{"compound": "Pm-3m ScPd3(110) on P-3m1 SrMg2As2(0001)", "method": "r²SCAN+rVV10", "shortest distance across [Å]": 2.50, "interface dipole [eV]": 1.06}
{"compound": "P-6m2 LiPd(0001) on P63/mmc K3Sb(0001)", "method": "r²SCAN+rVV10", "shortest distance across [Å]": 2.84, "interface dipole [eV]": 2.98}
{"compound": "PbSe(110) with a MgPd(110) overlayer", "method": "r²SCAN+rVV10", "shortest distance across [Å]": 2.62}
{"compound": "MgNb₂O₆(100) with a Nb(110) overlayer", "method": "r²SCAN+rVV10", "shortest distance across [Å]": 1.96, "interface dipole [eV]": 2.35}
{"compound": "SrO(100) with a SiO₂(100) (I4̄2d) overlayer", "method": "r²SCAN+rVV10", "shortest distance across [Å]": 1.59}
{"compound": "P4/mmm CoPt(001) on P4/nmm ThOTe(001)", "method": "r²SCAN+rVV10", "shortest distance across [Å]": 2.56, "interface dipole [eV]": -0.23}
{"compound": "Bi₂O₃(010) with an Y₃Ge₅(010) overlayer", "method": "r²SCAN+rVV10", "shortest distance across [Å]": 2.13, "interface dipole [eV]": 0.110}
{"compound": "Im-3m Li(111) on P63/mcm Zr5Al3C(0001)", "method": "r²SCAN+rVV10", "shortest distance across [Å]": 2.19}